Calculated properties

## MgCdZn2Te4 (space group R3m)
r2SCAN+D3(BJ)-ATM results
static permittivity: 9.7

## LiH2PO3 (space group Pna21)
r2SCAN meta-GGA results
static permittivity: 4.7